Calculations on C24H44N2O4 (P-1) with r2SCAN+rVV10 yield an enthalpy of formation of -0.26 eV atom⁻¹. Calculations on Ni2Pd4P3 (Amm2) with DFT (r2SCAN) yield an average net Bader charge per Ni atom of 0.25 e, an average net Bader charge per Pd atom of 0.03 e and an average net Bader charge per P atom of -0.20 e.